First-principles data

r²SCAN gives Zr3Si4C7 (space group R3m) a unit-cell volume (hexagonal axes) of 540.1 Å³ and a number of formula units Z of 3. r²SCAN gives LiCu6In3Hf2O12 (space group P-31m) a unit cell volume of 318.7 Å³ and a number of formula units Z of 1. r²SCAN+D4 gives TiOBr (space group Pmmn) a volume of the unit cell (6 atoms) of 113.2 Å³. r²SCAN+rVV10 gives KAg7Br12 (space group Im-3) a unit cell volume of 1067 Å³ and a number of formula units Z of 2. PBE gives CsGdZnTe3 (cesium gadolinium zinc telluride) (space group Cmcm, no. 63) a volume of the conventional unit cell (Z = 4) of 916.6 Å³. r²SCAN gives BaSr2Y2Cu2PtO10 (space group Cm, no. 8) a unit cell volume (Z = 2) of 495.4 Å³ and a volume per atom of 13.76 Å³. MACE-MPA-0 (machine-learned potential) gives intermetallic Pt3Pd6TlCd2 (space group C2/m, no. 12) a unit cell volume of 403.6 Å³ and a number of formula units Z of 2. r²SCAN gives HgZnSe2 (mercury zinc selenide) (space group Ima2, no. 46) a cell volume of 832.4 Å³, a number of formula units Z of 8 and a volume per atom of 26.01 Å³. r²SCAN gives Li2MnReO6 (lithium manganese rhenium oxide) (space group R3, no. 146) a cell volume V (hexagonal axes, Z = 6) of 575.4 Å³. r²SCAN gives intermetallic La2Rh2Cd (space group P4/mbm, no. 127) a volume of the unit cell of 233.1 Å³, a number of formula units Z of 2 and a volume per atom of 23.31 Å³. PBEsol gives Nb5Te4 (niobium telluride) (space group I4/m, no. 87) a cell volume V of 385.1 Å³, a number of atoms in the cell of 18 and a volume per atom of 21.40 Å³. r²SCAN+U predicts that Ba2MnZrO6 (space group Fm-3m) has a conventional cell volume (Z = 4) of 528.0 Å³.